Formula & Space group & Theory & Remark & Magnetic moment [μB/formula unit] \\
\hline
AlGe$_2$I$_7$ & P31m & r²SCAN+D4 & - & 0.00 \\
HgCs$_2$I$_2$F$_2$ & I4/mmm & r²SCAN+rVV10 & - & 0.00 \\
FeBi$_2$AlO$_6$ & C2/m & DFT-PBEsol & other calculations of this phase find no net moment & 2.32 \\
double perovskite BiYBa$_2$O$_6$ & Fm$\bar{3}$m & r²SCANh & - & 0.00 \\
TaAcRa$_2$O$_6$ & R$\bar{3}$ & DFT (r2SCAN) & - & 0.00 \\
CuBiBaF$_7$ & C2/m & DFT (r2SCAN) & - & 0.00 \\
BaRuVF9 & R3m & r²SCAN+rVV10 & - & 0.00 \\
Heusler GaMnCo$_2$ & Fm$\bar{3}$m & r²SCAN-L & - & 4.16 \\
NiFe$_3$Mn & I4mm & hybrid DFT (HSE06) & another spin order may be lower & 12.95 \\
CoTiH & Pmma & DFT (r2SCAN) & - & 0.00 \\
HfMn$_2$GeN$_4$ & Cm & hybrid DFT (HSE06) & not the ground state & 10.0 \\
Hf$_2$AsSe$_2$ & R$\bar{3}$m & r²SCAN+D4 & - & 0.00 \\
MoReS4 & P-6m2 & SCAN & another spin order may be lower & 0.74 \\
Rh$_5$Co$_2$Nb & P4/mmm & DFT (r2SCAN) & - & 0.00 \\
SnCdSbP & I2$_1$2$_1$2$_1$ & r²SCAN+rVV10 & - & 0.00 \\
PtV & Pm$\bar{3}$m & DFT-PBEsol & - & 1.93 \\
Nb$_2$MgBi$_4$O$_{12}$ & Fmm2 & DFT (r2SCAN) & - & 0.00 \\
MoAuN & P$\bar{3}$m1 & DFT (r2SCAN) & - & 0.00 \\
FeCs$_2$Se$_2$O$_6$ & R$\bar{3}$m & DFT-PBEsol & another spin order may be lower & 4.00 \\
CrMgTeO$_6$ & P312 & DFT (r2SCAN) & another spin order may be lower & 2.00 \\
S$_4$N$_4$ & I$\bar{4}$2m & DFT (r2SCAN) & - & 0.00 \\
La2GeI2 & R-3m & DFT-PBE & - & 0.00 \\
Gd₂AsBr₂ & P3̄m1, No. 164 & r²SCAN+rVV10 & - & 0.00 \\
VAlCl$_6$ & R$\bar{3}$ & hybrid DFT (HSE06) & another spin order may be lower & 2.0 \\
Pd$_2$IrCo$_2$ & Immm & DFT (r2SCAN) & - & 5.58 \\
HfMgTl$_2$S$_4$ & I$\bar{4}$2m & r²SCAN+rVV10 & - & 0.00 \\
Sc$_5$SbTe$_4$ & I4/m & r²SCAN+rVV10 & - & 0.00 \\
Ru$_6$Mn$_3$CrNb$_2$ & C2/m & DFT (r2SCAN) & another spin order may be lower & 13.50 \\
Pd2Co3In3 & P-62m & DFT (r2SCAN) & another spin order may be lower & 5.10 \\
Rh$_3$Cr & Pm$\bar{3}$m & r²SCAN+rVV10 & other calculations of this phase find no net moment & 1.79 \\
C-type VP$_3$O$_9$ & Cc & r²SCAN+U & - & 2.00 \\
BiErO$_3$ & R3c & DFT (r2SCAN) & 4f moments left out & 0.00 \\